Calculated properties

At the r²SCAN level, O2Si [#148] shows an electron Frohlich coupling of 1.96, an electron polaron binding of 204 meV, an electron polaron mass of 0.89 m_e, a hole Frohlich coupling of 7.19 and a mean longitudinal polar phonon of 102 meV. At the r²SCAN level, rhombohedral Ca3SiO5 [R3m] shows an electron Frohlich coupling of 2.32, an electron polaron binding of 156 meV, an electron polaron mass of 0.77 m_e, a hole Frohlich coupling of 7.19 and a mean longitudinal polar phonon of 65 meV. At the r²SCAN level, Ca7GeN6 [#60] shows an electron Frohlich coupling of 1.23, an electron polaron binding of 70 meV, an electron polaron mass of 0.46 m_e and a mean longitudinal polar phonon of 56 meV. At the r²SCAN level, delafossite CuO2Rh [#166] shows an electron Frohlich coupling of 0.148, an electron polaron binding of 11 meV, an electron polaron mass of 0.60 m_e, a hole Frohlich coupling of 0.295, a hole polaron binding of 23 meV and a hole polaron mass of 2.3 m_e.